Calculated properties

DFT-r2SCAN run on CsAu2F7 (C2/c, no. 15), self-trapped electron polaron finished: trapping energy = 0.93 eV, level below conduction band = 2.01 eV, distortion energy = 1.08 eV, hopping barrier = 0.39 eV
DFT-r2SCAN run on Ca4(CN2)N2 (Pnma, no. 62), self-trapped hole (STH) finished: trapping energy = 0.31 eV, level above valence band = 0.84 eV, distortion energy = 0.53 eV, hopping barrier = 0.09 eV
r2SCAN+rVV10 run on RbSb2 (C2/m, no. 12), self-trapped electron polaron (remark: no self-trapped carrier was found) finished: trapping energy = 0.00 eV
r2SCAN+rVV10 run on chalcopyrite-type zinc tin antimonide, self-trapped hole (STH) (remark: no self-trapped carrier was found) finished: trapping energy = 0.00 eV